First-principles data

r2SCAN+U+rVV10 run on FeThBr6 [P1] (remark: the magnetic order is undecided) finished: total magnetic moment per atom = 0.00 μB per atom